Within r2SCAN+DMFT at 600 K with a fixed double counting, paramagnetic, with an assumed rate for phonons, YFe6Ga6 (space group #71) is found to have a ρ(T = 600 K) calculated within DMFT of 146 micro-ohm cm and a thermoelectric power calculated within DMFT at 600 K of -5.2 μV/K.